First-principles data

According to r2SCAN, Ba3SiS4O (space group R3m) (at 2 GPa) has an atomic volume of 26.8 Å3/atom. According to PBEsol, MoCsO3F (space group P-421m) has an atomic volume of 16.3 Å3/atom.